formula; case; functional; remark; substitution energy [eV]
2H-tantalum diselenide; N atom occupying a Se lattice site (NSe), site fraction 1/16; LDA; doubtful: it includes the strain energy of another functional's geometry; -0.2